Calculated properties

r²SCAN predicts that orthorhombic Ca-La-Ir compound Ca₂LaIr₂ (Immm, no. 71) has a 450 nm reflectance of 48 %, a 550 nm reflectance of 52 %, a 633 nm reflectance of 49 % and a 650 nm reflectance of 49 %.

r²SCAN gives cubic rubidium cadmium plutonium oxide (Rb₂CdPuO₆) (Fm-3m, no. 225) a ħω_p of 1.91 eV, an RMS Fermi velocity of 2.50 ×10⁵ m/s, a figure of merit ρ0λ of 34.5 ×10⁻¹⁶ Ω m² and a degree of spin polarization of the current of -100 %.